| compound | space group | method | result |
|---|---|---|---|
| ZrTiO4 | P2/c | DFT-PBEsol | unit cell volume (12 atoms) 152.9 Å³; volume per atom 12.74 Å³ |
| GeO | Pmma | r2SCAN+D3(BJ) | unit cell volume 68.73 Å³; number of formula units Z 2; volume per atom 17.18 Å³ |
| Ti<sub>3</sub>Ag | Pm-3n, no. 223 | DFT-PBEsol | unit cell volume 130.1 Å³; number of atoms in the cell 8 |
| RbInW<sub>2</sub>O<sub>8</sub> | P-3m1, no. 164 | DFT-r2SCAN | unit cell volume 226.5 Å³; number of atoms in the cell 12 |
| Ca<sub>2</sub>Ir<sub>4</sub>ZnSi<sub>3</sub> | P-4m2, no. 115 | AM05 | unit cell volume 166.6 Å³; number of atoms in the cell 10 |
| TiNb4 | R-3m | r2SCAN+SOC | unit cell volume (hexagonal axes) 267.4 Å³; number of formula units Z 3; volume per atom 17.83 Å³ |
| BaB4S7 | Pmn21 | DFT-r2SCAN | unit cell volume (24 atoms) 402.0 Å³ |
| Cd<sub>2</sub>Zn<sub>3</sub>STe<sub>4</sub> | R3m, no. 160 | PET-OMAD-S+D3(BJ) (machine-learned potential) | unit cell volume (hexagonal axes, 30 atoms) 824.8 Å³ |
| LaAg2 | Imma | DFT-r2SCAN | unit cell volume (Z = 4) 292.2 Å³ |
| Cd<sub>3</sub>ZnSe<sub>4</sub> | P-43m, no. 215 | DFT-r2SCAN | unit cell volume (8 atoms) 217.3 Å³ |
| CsH<sub>2</sub>PO<sub>4</sub> | P2<sub>1</sub>/m, no. 11 | PET-MAD-S 1.6 (machine-learned potential) | unit cell volume 232.1 Å³; number of atoms in the cell 16 |
| Ti<sub>4</sub>Co<sub>7</sub>Si<sub>3</sub> | R-3, no. 148 | DFT-r2SCAN | unit cell volume (hexagonal axes, Z = 6) 1000 Å³ |
| Tl<sub>2</sub>PtBr<sub>4</sub>Cl<sub>2</sub> | I4/mmm, no. 139 | DFT-r2SCAN | unit cell volume 527.8 Å³; number of formula units Z 2; volume per atom 29.32 Å³ |
| Mn4InC2As | P-6m2 | DFT-r2SCAN | unit cell volume (Z = 1) 96.96 Å³ |
| HfVS<sub>2</sub>Se<sub>2</sub> | Pm, no. 6 | rVV10 | unit cell volume 130.9 Å³; number of atoms in the cell 6 |
| Na<sub>2</sub>AgF<sub>3</sub> | Immm, no. 71 | DFT-r2SCAN | unit cell volume (Z = 2) 158.0 Å³; volume per atom 13.17 Å³ |
| InF3 | Pm-3m | DFT-r2SCAN | unit cell volume (4 atoms) 71.22 Å³; volume per atom 17.81 Å³ |
| GaP | - | PBE+D3 | unit cell volume (Z = 4) 161.5 Å³ |
| Co<sub>2</sub>Cu<sub>7</sub>Sn<sub>3</sub> | Imm2, no. 44 | DFT-PBEsol | unit cell volume (Z = 2) 320.1 Å³ |
| Na<sub>2</sub>ZnPo<sub>2</sub> | Ibam, no. 72 | r2SCAN+rVV10 | unit cell volume (20 atoms) 604.0 Å³ |
| CaIrF6 | R-3 | DFT-r2SCAN | unit cell volume (hexagonal axes) 358.8 Å³; number of formula units Z 3 |
| YSc2Hf3C5N | P1 | DFT-r2SCAN | unit cell volume 155.7 Å³; number of formula units Z 1 |
| α-BeCl<sub>2</sub> | Ibam, no. 72 | PET-OMAD-S+D3(BJ) (machine-learned potential) | unit cell volume 248.8 Å³; number of atoms in the cell 12; volume per atom 20.73 Å³ |
| Sc<sub>2</sub>In<sub>2</sub>Sb<sub>3</sub>F<sub>3</sub> | C2, no. 5 | DFT-r2SCAN | unit cell volume (Z = 2) 512.5 Å³ |